Simulation summary

With vdW-DF-cx, we obtain for NbTi₃O₈ in P2/m, No. 10 a unit-cell volume (12 atoms) of 129.1 Å³.

Calculations on LuCoNiO₄ in R3m, No. 160 with PBE yield a unit-cell volume (hexagonal axes, Z = 3) of 244.5 Å³ and a volume per atom of 11.64 Å³.

With PET-MAD-S 1.6 (machine-learned potential), we obtain for GeBiSbSe₄ in I4̄m2, No. 119 a unit-cell volume of 380.7 Å³ and a number of formula units Z of 2.

With PBEsol, we obtain for CrWRh₁₀ in Cm, No. 8 a unit-cell volume of 323.5 Å³, a number of formula units Z of 2 and a volume per atom of 13.48 Å³.

Calculations on ZrSn₃S₆Te₂ in Cm, No. 8 with PET-OMAD-S (machine-learned potential) yield a unit-cell volume of 612.8 Å³ and a number of atoms in the cell of 24.

Calculations on InGa₂AlAs₃P in Cm, No. 8 with r2SCAN yield a unit-cell volume (16 atoms) of 375.6 Å³.

With r2SCAN, we obtain for IrGe in Pnma a unit-cell volume (Z = 4) of 125.1 Å³.

With r2SCAN+D3(BJ), we obtain for CO₂ in P4₂/mnm, No. 136 (remark: doubtful: two programs disagree under rVV10) a unit-cell volume (Z = 2) of 83.88 Å³.

With r2SCAN, we obtain for Na₃CrMo₂O₆ in C2/m, No. 12 (remark: not the ground state) a unit-cell volume of 248.2 Å³ and a number of formula units Z of 2.

Calculations on La₄Pt₁₁Au₃ in R3̄m, No. 166 with r2SCAN yield a unit-cell volume (hexagonal axes) of 1058 Å³ and a number of atoms in the cell of 54.

Calculations on Ca2Mg5Si4 in Immm with r2SCAN yield a unit-cell volume (Z = 2) of 466.8 Å³.

With r2SCAN+rVV10, we obtain for EuY₂O₄ in Fd3̄m, No. 227 a unit-cell volume (Z = 8) of 913.4 Å³ and a volume per atom of 16.31 Å³.

With r2SCAN, we obtain for TiAu₄ in Pnma, No. 62 a unit-cell volume of 339.9 Å³, a number of formula units Z of 4 and a volume per atom of 17.00 Å³.

Calculations on RbHfH₂Cl₈ in P1̄, No. 2 with r2SCAN+rVV10 yield a unit-cell volume of 330.8 Å³ and a number of formula units Z of 1.

Calculations on Mg₂Al₂Se₃Te₂ in P3̄m1, No. 164 with rev-vdW-DF2 yield a unit-cell volume (9 atoms) of 235.9 Å³.

With PBEsol, we obtain for CsKCl2 in P4/mmm a unit-cell volume of 146.9 Å³ and a number of formula units Z of 1.

Calculations on Pd2NiIn3 in P4/mmm with HSEsol yield a unit-cell volume (6 atoms) of 96.86 Å³.

With PET-OMat-S (machine-learned potential), we obtain for CoNiCu₂ in Imm2, No. 44 a unit-cell volume (8 atoms) of 90.26 Å³ and a volume per atom of 11.28 Å³.

Calculations on Hg₄S₃ in C2, No. 5 with r2SCAN yield a unit-cell volume of 360.4 Å³ and a number of formula units Z of 2.

With r2SCAN+rVV10, we obtain for Cs3SeS4 in P-1 a unit-cell volume (16 atoms) of 562.1 Å³ and a volume per atom of 35.13 Å³.

Calculations on Cu₅Al₆ in Immm, No. 71 with r2SCAN yield a unit-cell volume of 299.8 Å³ and a number of formula units Z of 2.

With PBE, we obtain for LiMgAs in F-43m a unit-cell volume of 238.7 Å³ and a number of atoms in the cell of 12.

With SevenNet-0 (machine-learned potential), we obtain for Ca₅N₂SeS in Cm, No. 8 a unit-cell volume of 391.8 Å³ and a number of atoms in the cell of 18.

Calculations on B2 TiCo in Pm3̄m, No. 221 with r2SCAN yield a unit-cell volume (Z = 1) of 26.65 Å³.

Calculations on Nb2Si3C4Ge in R3m with rev-vdW-DF2 yield a unit-cell volume (hexagonal axes) of 391.2 Å³ and a number of formula units Z of 3.

Calculations on Na₂SO₄-V with r2SCAN+D3 yield a unit-cell volume (Z = 8) of 683.8 Å³.

Calculations on fcc Ti with r2SCAN yield a unit-cell volume of 69.51 Å³ and a number of atoms in the cell of 4.

With optB88-vdW, we obtain for HfNbP₂ in R3m, No. 160 a unit-cell volume (hexagonal axes, Z = 3) of 207.6 Å³ and a volume per atom of 17.30 Å³.

With PBEsol, we obtain for NbPbS₂ in P6₃/mmc, No. 194 a unit-cell volume of 170.3 Å³ and a number of atoms in the cell of 8.

With BEEF-vdW, we obtain for LaZnAl in C2/m, No. 12 a unit-cell volume of 282.3 Å³ and a number of formula units Z of 4.

With r2SCAN+rVV10, we obtain for Y₆Cu₂Ag in Immm, No. 71 a unit-cell volume (Z = 4) of 917.6 Å³.

Calculations on zinc-blende BSb with PBE yield a unit-cell volume (8 atoms) of 147.2 Å³.